First-principles data

Formula	Symmetry	Method	Remark	Result
monoclinic CrRbS3V	P2_1/m	r2SCAN	-	total moment μ_tot 0.00 μB per formula unit
trigonal As2CuLaZn	P3m1	r2SCAN	-	total spin moment 0.00 μB per formula unit
rhombohedral AlGeTe	R-3m	r2SCAN+D4	-	net moment 0.00 μB/formula unit
monoclinic Al2GaN3	Cm	r2SCAN	-	total spin moment 0.00 μB per formula unit
orthorhombic Br3LaO	Cmc2_1	r2SCAN+rVV10	-	magnetic moment per formula unit 0.00 μB
La4Pt9Ga24	C2/m	r2SCAN	-	total magnetic moment per formula unit 0.00 μB
tetragonal CaCdF4	P4/mmm	r2SCAN	-	total magnetic moment per formula unit 0.00 μB
tetragonal FePd7	I4/mmm	r2SCAN	-	magnetic moment 5.78 μB per formula unit
orthorhombic HgMgTe2	Pmc2_1	r2SCAN+rVV10	-	magnetic moment per formula unit 0.00 μB
monoclinic Fe3Mn	C2/m	PW91	-	net magnetic moment per f.u. 0.00 μ_B
orthorhombic Cd2HgS4Zn	Pmn2_1	r2SCAN	-	magnetic moment 0.00 μB/formula unit
NpCl3	P63/m	HSE06	other calculations of this phase find no net moment	total spin moment 4.0 μB/formula unit
cubic Na2O6RuV	Fm-3m	r2SCAN	-	total spin moment 0.00 μB/formula unit
rhombohedral Mn9NbZr2	R-3m	r2SCAN	-	total magnetic moment 0.00 μB per formula unit
monoclinic Lu4O5S	P2_1/m	r2SCAN	-	magnetic moment 0.00 μB per formula unit
Co3(C2O4)(SeO3)2	C2/m	r2SCAN+U	-	net magnetic moment 0.00 μB/formula unit